Simulation summary

Q: What does HSE12s give for Ge3C (space group P-3m1, #164) (keeping the Si3C lattice)?
A: The mean density of states in a window of roughly ±0.2 eV centred on E_F is 0.134 states/eV per atom.

Task: estimate the PBEsol+DMFT at 600 K with a fixed double counting result for MnAl2 (space group I4/mmm).
Answer: percentage of magnetic-ion-derived states at the poorer edge of the DMFT gap E_g, reported as 0 if E_g is zero or set by a wide band 0.00 %

Task: estimate the r2SCAN+rVV10 result for Rb2IrBr2Cl4 (space group I4/mmm, #139).
Answer: g(E_F) 0.57 per eV per atom

Q: What does DFT (r2SCAN) give for K2TiSi3O9 (space group P63/m, #176) (300 K)?
A: The constant-volume volumetric heat capacity ρc_v is 2.14 MJ/(m³ K) and the third- to second-order force ratio F_3/F_2 in percent at classical thermal displacements is 14.

Task: estimate the DFT (PBEsol) result for Pt3In2Cu (space group P-3m1) (on the lattice of Pt3Ag2Cu).
Answer: ρλ product along [001] 8.773 10⁻¹⁶ Ω m²

Task: estimate the DFT (r2SCAN) result for W2Co (space group Cmcm).
Answer: mean density of states in a window of roughly ±0.2 eV centred on E_F 0.564 states/eV per atom

Q: What does hybrid DFT (HSE06) give for a H_i center in argyrodite Ag7PS6?
A: The ε(+1/-1) − E_v is 1.55 eV and the E_c − ε(+1/-1) is 0.42 eV.

Q: What does DFT (r2SCAN) give for Sc2Mg3Cu2 (space group Cmmm)?
A: The average atomic basin volume of scandium from Bader analysis is 13.1 Å3, the average atomic basin volume of magnesium from Bader analysis is 20.6 Å3 and the average atomic basin volume of copper from Bader analysis is 24.9 Å3.

Q: What does DFT (r2SCAN) give for CaNb2O4 (space group Pbcm, #57) (300 K)?
A: The frequency at 50% cumulative lattice thermal conductivity is 102 cm^-1 and the frequency at 90% cumulative lattice thermal conductivity is 260 cm^-1.

Q: What does hybrid DFT (HSE06) give for TaZn (space group P4/mmm)?
A: The computed band gap E_g is 0.0 eV.

Q: What does DFT (r2SCAN) give for CaBi2TiO6 (space group R3, #146)?
A: The formation energy from the elements is -2.3 eV/atom.

Task: estimate the DFT (r2SCAN) result for Na3Dy2HoS6 (space group C2/m, #12) (remark: 4f levels left out).
Answer: ΔE_hull 0.0 meV/atom and theoretical density 4.62 g/cm³